{"formula": "Ti5Sn2N3", "sg": "R-3m, rhombohedral", "xc": "r2SCAN", "mean Bader basin volume (Ti) [Å³]": 9.6, "mean Bader basin volume (Sn) [Å³]": 24.8, "mean Bader basin volume (N) [Å³]": 11.9}
{"formula": "Pd3Pt2Au4", "sg": "C2/m, monoclinic", "xc": "r2SCAN", "mean Bader basin volume (Pd) [Å³]": 14.9, "mean Bader basin volume (Pt) [Å³]": 16.9, "mean Bader basin volume (Au) [Å³]": 16.6}
{"formula": "Cs6SI2Cl2", "sg": "C2/m", "xc": "r²SCAN+rVV10", "mean Bader basin volume (Cs) [Å³]": 41.4, "mean Bader basin volume (S) [Å³]": 45.7, "mean Bader basin volume (I) [Å³]": 63.0, "mean Bader basin volume (Cl) [Å³]": 39.9}
{"formula": "Ca2Ga3Sn", "sg": "Cm, monoclinic", "xc": "r2SCAN", "mean Bader basin volume (Ca) [Å³]": 14.9, "mean Bader basin volume (Ga) [Å³]": 24.9, "mean Bader basin volume (Sn) [Å³]": 32.9}
{"formula": "NiMnI4", "sg": "R-3m, rhombohedral", "xc": "r²SCAN+U+rVV10", "mean Bader basin volume (Ni) [Å³]": 12.9, "mean Bader basin volume (Mn) [Å³]": 13.2, "mean Bader basin volume (I) [Å³]": 41.2}
{"formula": "C24H16Au2N8Pt", "sg": "P-1, triclinic", "xc": "r²SCAN+rVV10", "mean Bader basin volume (Pt) [Å³]": 17.9, "mean Bader basin volume (Au) [Å³]": 27.2, "mean Bader basin volume (C) [Å³]": 10.5, "mean Bader basin volume (N) [Å³]": 16.7, "mean Bader basin volume (H) [Å³]": 5.4}
{"formula": "LaMnCrO6", "sg": "P-31c, trigonal", "xc": "r²SCAN+U", "mean Bader basin volume (La) [Å³]": 18.9, "mean Bader basin volume (Mn) [Å³]": 6.5, "mean Bader basin volume (Cr) [Å³]": 6.2, "mean Bader basin volume (O) [Å³]": 13.0}
{"formula": "UCdBi2", "sg": "P4/mmm", "xc": "r²SCAN+rVV10", "mean Bader basin volume (U) [Å³]": 23.8, "mean Bader basin volume (Cd) [Å³]": 23.1, "mean Bader basin volume (Bi) [Å³]": 30.8}
{"formula": "Y3Ir2Sn4", "sg": "C2/m, monoclinic", "xc": "r2SCAN", "mean Bader basin volume (Y) [Å³]": 16.9, "mean Bader basin volume (Ir) [Å³]": 24.8, "mean Bader basin volume (Sn) [Å³]": 28.0}
{"formula": "CsRbK2OCl2", "sg": "I4mm, tetragonal", "xc": "r²SCAN+rVV10", "mean Bader basin volume (Cs) [Å³]": 39.7, "mean Bader basin volume (Rb) [Å³]": 31.0, "mean Bader basin volume (K) [Å³]": 20.4, "mean Bader basin volume (O) [Å³]": 18.7, "mean Bader basin volume (Cl) [Å³]": 40.0}
{"formula": "Li4AgGe", "sg": "Cmcm, orthorhombic", "xc": "r2SCAN", "mean Bader basin volume (Li) [Å³]": 3.8, "mean Bader basin volume (Ag) [Å³]": 35.5, "mean Bader basin volume (Ge) [Å³]": 39.1}
{"formula": "BaSbF6", "sg": "C2/m", "xc": "r2SCAN", "mean Bader basin volume (Ba) [Å³]": 26.8, "mean Bader basin volume (Sb) [Å³]": 11.5, "mean Bader basin volume (F) [Å³]": 18.1}
{"formula": "Ba9Mg4H", "sg": "I4/m, tetragonal", "xc": "r2SCAN", "mean Bader basin volume (Ba) [Å³]": 42.5, "mean Bader basin volume (Mg) [Å³]": 61.7, "mean Bader basin volume (H) [Å³]": 16.5}
{"formula": "Ca6Ag3Ge5", "sg": "Cm, monoclinic", "xc": "r2SCAN", "mean Bader basin volume (Ca) [Å³]": 15.0, "mean Bader basin volume (Ag) [Å³]": 25.6, "mean Bader basin volume (Ge) [Å³]": 33.0}
{"formula": "Mg5Zn", "sg": "Amm2", "xc": "r2SCAN", "mean Bader basin volume (Mg) [Å³]": 12.4, "mean Bader basin volume (Zn) [Å³]": 38.8}
{"formula": "Y2ScZn6", "sg": "P6/mmm, hexagonal", "xc": "r2SCAN", "mean Bader basin volume (Y) [Å³]": 16.1, "mean Bader basin volume (Sc) [Å³]": 12.7, "mean Bader basin volume (Zn) [Å³]": 21.1}
{"formula": "C22H28I2N4Ni", "sg": "P-1, triclinic", "xc": "r²SCAN+rVV10", "mean Bader basin volume (N) [Å³]": 11.4, "mean Bader basin volume (H) [Å³]": 6.8, "mean Bader basin volume (Ni) [Å³]": 13.4, "mean Bader basin volume (C) [Å³]": 9.9, "mean Bader basin volume (I) [Å³]": 46.3}
{"formula": "NaBa2AmO6", "sg": "Fm-3m", "xc": "r2SCAN", "mean Bader basin volume (Na) [Å³]": 7.1, "mean Bader basin volume (Ba) [Å³]": 23.8, "mean Bader basin volume (Am) [Å³]": 12.2, "mean Bader basin volume (O) [Å³]": 14.3}
{"formula": "Pu2Cl8F", "sg": "P-1, triclinic", "xc": "r²SCAN+rVV10", "mean Bader basin volume (Pu) [Å³]": 17.6, "mean Bader basin volume (Cl) [Å³]": 28.3, "mean Bader basin volume (F) [Å³]": 13.6}
{"formula": "Y2TiAlN", "sg": "P4/mmm, tetragonal", "xc": "r2SCAN", "mean Bader basin volume (Y) [Å³]": 16.3, "mean Bader basin volume (Ti) [Å³]": 15.9, "mean Bader basin volume (Al) [Å³]": 33.9, "mean Bader basin volume (N) [Å³]": 14.5}
{"formula": "Ba3Ag2Zn3", "sg": "Cmcm, orthorhombic", "xc": "r2SCAN", "mean Bader basin volume (Ba) [Å³]": 31.5, "mean Bader basin volume (Ag) [Å³]": 31.5, "mean Bader basin volume (Zn) [Å³]": 29.7}
{"formula": "GeNb2O6", "sg": "Cc, monoclinic", "xc": "r2SCAN", "mean Bader basin volume (Ge) [Å³]": 17.5, "mean Bader basin volume (Nb) [Å³]": 9.2, "mean Bader basin volume (O) [Å³]": 13.1}
{"formula": "BaIr2Zn2B", "sg": "P4/mmm, tetragonal", "xc": "r2SCAN", "mean Bader basin volume (Ba) [Å³]": 24.5, "mean Bader basin volume (Ir) [Å³]": 20.3, "mean Bader basin volume (Zn) [Å³]": 16.2, "mean Bader basin volume (B) [Å³]": 8.2}
{"formula": "Y6Sb2AsTe3", "sg": "C2/m, monoclinic", "xc": "r²SCAN+rVV10", "mean Bader basin volume (Y) [Å³]": 16.8, "mean Bader basin volume (Sb) [Å³]": 40.9, "mean Bader basin volume (As) [Å³]": 35.1, "mean Bader basin volume (Te) [Å³]": 41.3}
{"formula": "Sr2MgCu2", "sg": "P4/mbm, tetragonal", "xc": "r2SCAN", "mean Bader basin volume (Sr) [Å³]": 21.6, "mean Bader basin volume (Mg) [Å³]": 26.0, "mean Bader basin volume (Cu) [Å³]": 32.8}
{"formula": "In4Sb2S9", "sg": "P-3c1, trigonal", "xc": "r2SCAN", "mean Bader basin volume (In) [Å³]": 15.9, "mean Bader basin volume (Sb) [Å³]": 20.4, "mean Bader basin volume (S) [Å³]": 27.5}
{"formula": "SrNiBi2", "sg": "C2/m, monoclinic", "xc": "r²SCAN+rVV10", "mean Bader basin volume (Sr) [Å³]": 19.9, "mean Bader basin volume (Ni) [Å³]": 16.4, "mean Bader basin volume (Bi) [Å³]": 36.2}
{"formula": "Sc6Ni5Zn", "sg": "Cmmm", "xc": "r2SCAN", "mean Bader basin volume (Sc) [Å³]": 11.0, "mean Bader basin volume (Ni) [Å³]": 21.1, "mean Bader basin volume (Zn) [Å³]": 20.8}
{"formula": "Rb3HBrCl", "sg": "P21/m, monoclinic", "xc": "r²SCAN+rVV10", "mean Bader basin volume (Rb) [Å³]": 29.9, "mean Bader basin volume (H) [Å³]": 22.2, "mean Bader basin volume (Br) [Å³]": 48.0, "mean Bader basin volume (Cl) [Å³]": 40.0}
{"formula": "ErMgPd", "sg": "P-62m, hexagonal", "xc": "r2SCAN", "mean Bader basin volume (Er) [Å³]": 18.1, "mean Bader basin volume (Mg) [Å³]": 7.6, "mean Bader basin volume (Pd) [Å³]": 37.3}
{"formula": "VMnPd2", "sg": "P4/mmm, tetragonal", "xc": "r2SCAN", "mean Bader basin volume (V) [Å³]": 10.9, "mean Bader basin volume (Mn) [Å³]": 11.7, "mean Bader basin volume (Pd) [Å³]": 17.8}
{"formula": "Tl4OBrCl", "sg": "P21/m", "xc": "r²SCAN+rVV10", "mean Bader basin volume (Tl) [Å³]": 31.0, "mean Bader basin volume (O) [Å³]": 15.3, "mean Bader basin volume (Br) [Å³]": 36.3, "mean Bader basin volume (Cl) [Å³]": 30.1}